{"formula": "K₃Na₃AsP₂H₃", "sg": "R3", "xc": "DFT-PBEsol", "cell volume (hexagonal axes, Z = 3) [Å³]": 823.5}
{"formula": "Cs₄CdNi₃F₁₂", "sg": "R-3m", "xc": "r2SCAN+U", "cell volume (hexagonal axes) [Å³]": 1001, "number of atoms in the cell": 60, "volume per atom [Å³]": 16.69}
{"formula": "Na₅HF₄", "sg": "C2/m", "xc": "DFT-PBEsol", "cell volume [Å³]": 252.7, "number of formula units Z": 2}
{"formula": "Sr2AuO2Cl", "sg": "R-3m", "xc": "DFT-r2SCAN", "cell volume (hexagonal axes) [Å³]": 401.0, "number of formula units Z": 3}
{"formula": "YSc₂In₂N₅", "sg": "R3m", "xc": "PET-OMat-S (machine-learned potential)", "cell volume (hexagonal axes, Z = 3) [Å³]": 382.4}
{"formula": "Pt₃CuAl₂", "sg": "P4/mmm", "xc": "DFT-r2SCAN", "cell volume [Å³]": 84.03, "number of formula units Z": 1}
{"formula": "BaAu₂InSn", "sg": "I-4m2", "xc": "PET-OMat-S (machine-learned potential)", "cell volume [Å³]": 272.5, "number of atoms in the cell": 10}
{"formula": "Ge2Sn2S3Se", "sg": "R3m", "xc": "DFT-r2SCAN", "remark": "doubtful: it relaxed to a cell whose proportions differ from the given one's by over 8%", "cell volume (hexagonal axes) [Å³]": 581.4, "number of atoms in the cell": 24}
{"formula": "AlB3N2P2", "sg": "R3m", "xc": "GFN1-xTB (tight binding)", "cell volume (hexagonal axes) [Å³]": 251.7, "number of formula units Z": 3}
{"formula": "CaPtAl₂", "sg": "Cmcm", "xc": "DFT-r2SCAN", "cell volume [Å³]": 319.5, "number of atoms in the cell": 16, "volume per atom [Å³]": 19.97}
{"formula": "Cu₃AsS₄", "sg": "P-43m", "xc": "HISS", "cell volume (Z = 1) [Å³]": 145.9}
{"formula": "CoRuPd₂Si₂", "sg": "P-4m2", "xc": "PET-OMat-S (machine-learned potential)", "cell volume (6 atoms) [Å³]": 82.83}
{"formula": "BaAl2S2Se2", "sg": "Cccm", "xc": "DFT-r2SCAN", "cell volume (28 atoms) [Å³]": 771.8, "volume per atom [Å³]": 27.56}
{"formula": "RbLiTaNbO6", "sg": "R3m", "xc": "DFT-PBEsol", "cell volume (hexagonal axes) [Å³]": 384.5, "number of formula units Z": 3}
{"formula": "BaSr₂CaTe₄", "sg": "P2/m", "xc": "MACE-MPA-0 (machine-learned potential)", "cell volume [Å³]": 306.4, "number of formula units Z": 1}
{"formula": "Li₂AgGe", "sg": "Fm-3m", "xc": "PET-OMat-S (machine-learned potential)", "cell volume (16 atoms) [Å³]": 245.0}
{"formula": "BaSr₂Ti₃O₉", "sg": "P-3m1", "xc": "SevenNet-0 (machine-learned potential)", "cell volume (15 atoms) [Å³]": 188.4, "volume per atom [Å³]": 12.56}
{"formula": "Ca2Pd4InSn", "sg": "P-3m1", "xc": "DFT-PBEsol", "cell volume (Z = 1) [Å³]": 160.4}
{"formula": "stannite copper cadmium tin selenide", "xc": "r2SCAN0", "cell volume (Z = 2) [Å³]": 390.7}
{"formula": "LaCr₃", "sg": "P2₁/m", "xc": "DFT-r2SCAN", "cell volume (32 atoms) [Å³]": 642.6}
{"formula": "La3Rh4Sn4", "sg": "Immm", "xc": "DFT-r2SCAN", "cell volume [Å³]": 525.7, "number of formula units Z": 2}
{"formula": "Al₃InAs₄", "sg": "P-43m", "xc": "r2SCAN+D4", "cell volume [Å³]": 191.2, "number of formula units Z": 1}
{"formula": "Hf₃B₂Te", "sg": "P-3m1", "xc": "DFT-r2SCAN", "cell volume [Å³]": 103.1, "number of formula units Z": 1}
{"formula": "Sr2ZnBi2", "sg": "Cmc21", "xc": "DFT-r2SCAN", "cell volume [Å³]": 681.2, "number of atoms in the cell": 20}
{"formula": "Pd₂NiAl₃", "sg": "P4/mmm", "xc": "optB88-vdW", "cell volume [Å³]": 82.26, "number of formula units Z": 1}
{"formula": "Rb₂KUCl₈", "sg": "P2/m", "xc": "r2SCAN+U", "cell volume (12 atoms) [Å³]": 458.5, "volume per atom [Å³]": 38.21}
{"formula": "nickel monoaluminide", "sg": "R-3m", "xc": "revPBE", "cell volume (hexagonal axes) [Å³]": 77.04, "number of formula units Z": 3}
{"formula": "HfZrSe₄", "sg": "C2/m", "xc": "PBE+D3(BJ)", "cell volume [Å³]": 290.9, "number of formula units Z": 2, "volume per atom [Å³]": 24.24}
{"formula": "NaH₂N", "sg": "P2₁/m", "xc": "WC", "cell volume (8 atoms) [Å³]": 74.41}
{"formula": "NaSnBi2", "sg": "P4/mmm", "xc": "revTPSS", "cell volume [Å³]": 113.5, "number of formula units Z": 1, "volume per atom [Å³]": 28.38}
{"formula": "TiMo₃", "sg": "Fm-3m", "xc": "MS0", "cell volume [Å³]": 248.3, "number of atoms in the cell": 16, "volume per atom [Å³]": 15.52}
{"formula": "V₄O₇F₅", "sg": "P1", "xc": "r2SCAN+U", "cell volume [Å³]": 200.5, "number of atoms in the cell": 16}